We ran r2SCAN+rVV10 with HSE06 band edges on interstitial As in SrMg2As2 [P-3m1] (remark: further charges may be stable) and found that its acceptor ionization energy (0/-1) is 1.09 eV and its E_c − ε(0/-1) is 0.86 eV.